Computed values

WC gives orthorhombic TiNb3CrN5 (space group No. 44) (remark: another spin order may be lower) a net moment m per formula unit of 2.23 μB. r2SCAN+rVV10 gives orthorhombic Be4PoTe3 (space group No. 31) a net moment m per formula unit of 0.00 μB. r2SCAN+rVV10 gives orthorhombic CsGdMnS3 (space group No. 63) a net moment m per formula unit of 0.00 μB. DFT (r2SCAN) predicts that rhombohedral Rb2Pd3CrO6 (space group No. 166) (remark: another spin order may be lower) has a net moment m per formula unit of 2.00 μB.